Calculated properties

We ran HSE06 on La on Hf's site next to W on Hf's site in HfZrO4 (Pc) (an ordered alloy) and found that its net spin moment (charge +2) is 1 μB, its net spin moment (charge +1) is 0 μB, its net spin moment (charge 0) is 1 μB, its net spin moment (charge -1) is 2 μB and its net spin moment (charge -2) is 3 μB.
When Si on In's site next to a vacancy of As in CuAu-I ordered InGaAs2 (P-4m2) (an ordered alloy) is calculated with HSE06 (remark: the host may rearrange around Si_In–v_As(0)), the net spin moment (charge 0) is 0 μB.
When a complex of a La-for-Hf substitution and interstitial F (La$_{\mathrm{Hf}}$–F$_{\mathrm{i}}$) in m-hafnium oxide is calculated with HSE06 (remark: the host may rearrange around La_Hf–F_i(0)), the net spin moment (charge 0) is 0 μB.
When a complex of a Hf-for-Ge substitution and a Ge monovacancy (Hf$_{\mathrm{Ge}}$–V$_{\mathrm{Ge}}$) in quartz-type germanium dioxide is calculated with HSE06 (remark: the host may rearrange around Hf_Ge–v_Ge(+2); a lower state of Hf_Ge–v_Ge(+2) may be missing), the net spin moment (charge +2) is 4 μB.
We ran HSE06 on Si on Al's site next to a vacancy of Al in theta-Al2O3 (C2/m) (remark: the host may rearrange around Si_Al–v_Al(-1)) and found that its net spin moment (charge -1) is 1 μB.
When a complex of a Mg-for-Si substitution and interstitial Na (Mg$_{\mathrm{Si}}$–Na$_{\mathrm{i}}$) in low quartz (silica) is calculated with HSE06 (remark: the host may rearrange around Mg_Si–Na_i(+1)), the net spin moment (charge +1) is 0 μB.
We ran HSE06 on a complex of a S-for-P substitution and interstitial H (S$_{\mathrm{P}}$–H$_{\mathrm{i}}$) in zinc blende indium phosphide and found that its net spin moment (charge +2) is 0 μB and its net spin moment (charge 0) is 0 μB.
When a complex of a S-for-O substitution and a Sn-for-Ga substitution (S$_{\mathrm{O}}$–Sn$_{\mathrm{Ga}}$) in β-gallium oxide (C2/m, no. 12) is calculated with HSE06 (remark: S_O–Sn_Ga(+5) may not be converged), the net spin moment (charge +5) is 0 μB.
When a complex of an As-for-Si substitution and a Ge monovacancy (As$_{\mathrm{Si}}$–V$_{\mathrm{Ge}}$) in zinc blende SiGe (F$\bar{4}$3m, no. 216) (an ordered alloy) is calculated with HSE06 (remark: As_Si–v_Ge(-1) can rearrange into a lower defect), the net spin moment (charge -1) is 0 μB.
When a vacancy of Si next to interstitial H in ZrSiO4 (I41/amd) is calculated with HSE06, the net spin moment (charge -3) is 0 μB.
When a complex of a Ta-for-W substitution and a Se monovacancy (Ta$_{\mathrm{W}}$–V$_{\mathrm{Se}}$) in 2H-tungsten diselenide is calculated with HSE06, the net spin moment (charge -1) is 0 μB.
When a B-for-Si substitution (B$_{\mathrm{Si}}$) in 3C-silicon carbide is calculated with HSE06, the net spin moment (charge 0) is 1 μB and the net spin moment (charge -1) is 0 μB.
When a complex of a Li-for-Al substitution and an Y-for-Al substitution (Li$_{\mathrm{Al}}$–Y$_{\mathrm{Al}}$) in w-aluminum nitride is calculated with HSE06 (remark: the host may rearrange around Li_Al–Y_Al(+2)), the net spin moment (charge +2) is 2 μB.
We ran HSE06 on a complex of an O monovacancy and interstitial H (V$_{\mathrm{O}}$–H$_{\mathrm{i}}$) in wurtzite beryllium oxide (P6$_3$mc, no. 186) and found that its net spin moment (charge +3) is 0 μB, its net spin moment (charge -1) is 0 μB and its net spin moment (charge -3) is 0 μB.
When a nitrogen–silicon divacancy (V$_{\mathrm{N}}$–V$_{\mathrm{Si}}$) in sinoite (disilicon dinitride oxide) is calculated with HSE06 (remark: v_N–v_Si can rearrange into a lower defect; another spin is within 0.1 eV), the net spin moment (charge +2) is 3 μB.
When a complex of a Se-for-S substitution and a Ti-for-Mo substitution (Se$_{\mathrm{S}}$–Ti$_{\mathrm{Mo}}$) in 2H-molybdenum disulfide is calculated with HSE06, the net spin moment (charge 0) is 0 μB, the net spin moment (charge -1) is 1 μB and the net spin moment (charge -2) is 0 μB.
When La on Zr's site next to Y on Zr's site in monoclinic ZrO2 (P21/c) is calculated with HSE06 (remark: the host may rearrange around La_Zr–Y_Zr(+2)), the net spin moment (charge +2) is 2 μB.
We ran HSE06 on a complex of an Y monovacancy and interstitial H (V$_{\mathrm{Y}}$–H$_{\mathrm{i}}$) in cubic yttrium oxide (Ia$\bar{3}$, no. 206) (remark: the host may rearrange around v_Y–H_i(+1)) and found that its net spin moment (charge +1) is 1 μB.
We ran HSE06 on B on Ga's site next to B on Ga's site in zinc-blende GaAs (F-43m) and found that its net spin moment (charge 0) is 0 μB.
When a complex of an O-for-F substitution and an O-for-F substitution (O$_{\mathrm{F}}$–O$_{\mathrm{F}}$) in alpha-calcium fluoride is calculated with HSE06, the net spin moment (charge +2) is 2 μB, the net spin moment (charge +1) is 1 μB, the net spin moment (charge 0) is 0 μB and the net spin moment (charge -2) is 0 μB.